First-principles data

Crystal  Symmetry  Method  Result
tetragonal Fe6GaGe (iron gallium germanide)  P4/mmm  SevenNet-0 (machine-learned potential)  cell volume 97.09 Å³; number of formula units Z 1
Zr2WCr3  R-3m  PET-OMat-S (machine-learned potential)  unit cell volume (hexagonal axes, 18 atoms) 288.1 Å³; volume per atom 16.01 Å³
rhombohedral Ba6Ni5O15 (barium nickel oxide)  R32  r2SCAN+U  volume of the conventional unit cell (hexagonal axes) 1088 Å³; number of formula units Z 3; volume per atom 13.95 Å³
CuAl2-type FeGe2  -  hybrid DFT (HSE06)  unit cell volume 178.2 Å³; number of formula units Z 4; volume per atom 14.85 Å³
Ir4CuPd5  P2/m  DFT (PBEsol)  unit-cell volume (10 atoms) 140.6 Å³
monoclinic intermetallic Ta5Au  C2/m  HISS  cell volume (Z = 2) 213.9 Å³; volume per atom 17.82 Å³
monoclinic Ba(OH)2·3H2O  Pm  DFT (r2SCAN)  cell volume (14 atoms) 113.1 Å³
PbGe2Si3C3Sn3  Cm  DFT (PBE)  unit cell volume 493.7 Å³; number of atoms in the cell 24
orthorhombic BaSrInF7 (barium strontium indium fluoride)  Pnma  DFT (r2SCAN)  conventional cell volume (40 atoms) 596.4 Å³
triclinic SiTeSe  P-1  r2SCAN+rVV10  conventional cell volume (24 atoms) 735.4 Å³
trigonal Ru3Nb3Ge2Si  P31m  PET-OMat-S (machine-learned potential)  cell volume 138.9 Å³; number of formula units Z 1
hexagonal WNiP2 (tungsten nickel phosphide)  P63/mmc  DFT (r2SCAN)  conventional cell volume 107.8 Å³; number of formula units Z 2